MnF5 (Pbcm) / r²SCAN+U+rVV10 / mean Bader effective charge Q_B of Mn 2.35 e / mean Bader effective charge Q_B of F -0.47 e